First-principles data

- ordered Sr0.75Ca0.25O in Pm-3m, No. 221, -1% uniaxial deformation along [001]: DFT (PBEsol) lowest optical phonon frequency at Γ (imaginary shown as negative) 52.60 cm^-1
- CdLaRbSe3 in Cmcm, No. 63: HSE06 hybrid DFT computed smallest direct band-gap energy Eg,dir 2.94 eV, computed fundamental gap including spin–orbit effects 2.80 eV, computed lowest direct bandgap including spin-orbit interaction 2.80 eV
- Bi2K2PaS6 in C2/m, No. 12: r2SCAN+rVV10 shifted to the HSE06 gap refractive index n for 589 nm light polarised normal to (001) 2.30, n (E ∥ a, λ = 589 nm) 2.65, refractive index n along [010] at λ = 589 nm 2.67
- Ni2P3Sr3 in Cmcm, No. 63: r2SCAN meta-GGA interband contribution to ε2 at 0.5 eV 9.0, interband contribution to ε2 at 0.75 eV 13, interband contribution to ε2 at 1 eV 9.7, interband contribution to ε2 at 1.25 eV 13, interband contribution to ε2 at 1.5 eV 11, interband contribution to ε2 at 2 eV 11